Simulation summary

According to DFT (r2SCAN), the titanium niobium boride Ti3Nb3B4 (Amm2, #38) has an electrons per atom (filled shells, Ti 3d) of 2.8, a band centre from the Fermi level (filled shells, Ti 3d) of -1.46 eV, an electrons per atom (filled shells, Nb 4d) of 4.2, a band centre from the Fermi level (filled shells, Nb 4d) of -2.28 eV, an electrons per atom (filled shells, B 2p) of 2.6 and a band centre from the Fermi level (filled shells, B 2p) of -2.98 eV.
At the DFT (r2SCAN) level, Ba8Pd2PtIn (P2/m) shows an electrons per atom (filled shells, Ba 5p) of 6.0, a band centre from the Fermi level (filled shells, Ba 5p) of -14.40 eV, an electrons per atom (filled shells, Pd 4d) of 9.7, a band centre from the Fermi level (filled shells, Pd 4d) of -2.82 eV, an electrons per atom (filled shells, Pt 5d) of 9.5 and a band centre from the Fermi level (filled shells, Pt 5d) of -3.05 eV.
At the DFT (r2SCAN) level, SrMg3Ag2 intermetallic (C2/m, #12) shows an electrons per atom (filled shells, Ag 4d) of 9.9 and a band centre from the Fermi level (filled shells, Ag 4d) of -5.25 eV.
At the r2SCAN+rVV10 level, C4H14Cl2N2O (C2/c, #15) shows an electrons per atom (filled shells, C 2p) of 2.9, a band centre from the valence band top (filled shells, C 2p) of -5.02 eV, an electrons per atom (filled shells, H 1s) of 0.6, a band centre from the valence band top (filled shells, H 1s) of -5.46 eV, an electrons per atom (filled shells, O 2p) of 5.0 and a band centre from the valence band top (filled shells, O 2p) of -3.07 eV.